Calculated properties

r2SCAN meta-GGA gives Fe5CoGaGe (P4/mmm, no. 123) a D_calc of 8.18 g/cm³, an energy relative to competing phases of 39 meV per atom, an atomization energy per atom of 4.45 eV/atom and a D(E_F) of 0.48 per eV per atom.

a learned potential predicts that non-crystalline GaSiTeSe (atomic ratio Ga:Si:Te:Se = 7:18:18.8:56.2) has a mass density ρ_m of 3.969 g/cm³, an atomic number density ρ_0 of 30.536 atoms/nm³ and an average coordination number of 2.540.

r2SCAN meta-GGA gives PaFeGe (F-43m) a D_calc of 10.39 g/cm³, an atomization energy per atom of 5.17 eV/atom and a D(E_F) of 0.51 per eV per atom.

r2SCAN meta-GGA gives Sr2ZnI6 (P-1) a D_calc of 4.02 g/cm³, an energy relative to competing phases of 15 meV per atom and an atomization energy per atom of 2.93 eV/atom.

r2SCAN meta-GGA predicts that Sr3ZnO4 (Cmmm, no. 65) has a D_calc of 5.24 g/cm³.

a learned potential predicts that non-crystalline Si23.6Al13.3O54.9N8.2 has a mass density ρ_m of 2.525 g/cm³, an atomic number density ρ_0 of 75.455 atoms/nm³ and a ⟨CN_cation⟩ of 4.082.

r2SCAN meta-GGA predicts that LaRh2Ge2 (I4/mmm, no. 139) has a D_calc of 8.70 g/cm³, an energy relative to competing phases of -48 meV per atom, an atomization energy per atom of 5.47 eV/atom and a D(E_F) of 0.49 per eV per atom.

r²SCAN+rVV10 predicts that V2WSe3S3 (P63cm, no. 185) has a D_calc of 5.97 g/cm³, an energy relative to competing phases of 72 meV per atom and an atomization energy per atom of 4.80 eV/atom.

HSE06 hybrid DFT gives NiTi7V7O24(PO4) (P1, no. 1) a D_calc of 3.86 g/cm³ and an energy relative to competing phases of 68 meV per atom.

r²SCAN+rVV10 predicts that non-crystalline Si29.6Sr5.6O64.8 (remark: a learned potential made the glass) has a material density of 2.681 g/cm³, a Young's modulus of 61.073 GPa, a ⟨CN_cation⟩ of 4.340, an average bond length of 1.846 Å and an energy of formation of -3.035 eV/atom.

r2SCAN meta-GGA predicts that MgCo2Be8Si (R3m, no. 160) has a D_calc of 3.81 g/cm³, an energy relative to competing phases of 54 meV per atom and an atomization energy per atom of 4.01 eV/atom.

r²SCAN+rVV10 predicts that non-crystalline Si31.1Al2.7O66.2 (remark: a learned potential made the glass) has a material density of 2.214 g/cm³, a Young's modulus of 72.164 GPa, a ⟨CN_cation⟩ of 4.005, an average bond length of 1.629 Å and an energy of formation of -2.979 eV/atom.

a learned potential predicts that non-crystalline Si20.4Mg16.9Y2O60.7 has a mass density ρ_m of 2.754 g/cm³, an atomic number density ρ_0 of 77.778 atoms/nm³ and a ⟨CN_cation⟩ of 4.471.

r2SCAN meta-GGA gives a-CoY (atomic ratio Co:Y = 77:23) (remark: a learned potential made the glass) a material density of 7.20 g/cm³.

r²SCAN+rVV10 predicts that amorphous As17Se58Te13S12 (remark: a learned potential made the glass) has a material density of 4.346 g/cm³, a Young's modulus of 14.158 GPa, an average coordination number of 2.200, an average bond length of 2.419 Å and an energy of formation of 0.046 eV/atom.

r²SCAN+rVV10 predicts that MoSnPtS6 (P3m1, no. 156) has a D_calc of 5.548 g/cm³, an average distance from each atom to its closest neighbor of 2.457 Å, a unit cell dimension a of 3.497 Å, a unit-cell parameter c of 17.01 Å and an average distance from the Mo site to its 6 nearest neighbors of 2.466 Å.

r2SCAN meta-GGA gives YMnNbO6 (Cm, no. 8) a D_calc of 4.91 g/cm³, an energy relative to competing phases of 82 meV per atom and an atomization energy per atom of 6.32 eV/atom.

r²SCAN+rVV10 gives K6CdAs2Se (R-3m, no. 166) a D_calc of 2.56 g/cm³, an energy relative to competing phases of 7 meV per atom and an atomization energy per atom of 2.32 eV/atom.

r2SCAN meta-GGA gives MgTa2N4 (P-3m1) a D_calc of 8.38 g/cm³, an energy relative to competing phases of 122 meV per atom and an atomization energy per atom of 6.43 eV/atom.

r2SCAN meta-GGA gives ZrTaMn4 (R3m, no. 160) a D_calc of 8.84 g/cm³.

r2SCAN meta-GGA gives GdZnAl (P63/mmc, no. 194) a D_calc of 6.57 g/cm³.

r²SCAN+rVV10 predicts that amorphous Ge42Si14Te27Se17 (remark: a learned potential made the glass) has a material density of 4.75 g/cm³.

r²SCAN+rVV10 predicts that amorphous Sn46Ga29Zn16Hf9 oxide (remark: a learned potential made the glass) has a material density of 6.423 g/cm³, a Young's modulus of 120.842 GPa, a ⟨CN_cation⟩ of 5.329, an average bond length of 2.018 Å and an energy of formation of -1.982 eV/atom.

r²SCAN+rVV10 predicts that non-crystalline Ta17.8Lu11.5Al3.6O67.1 (remark: a learned potential made the glass) has a material density of 8.13 g/cm³.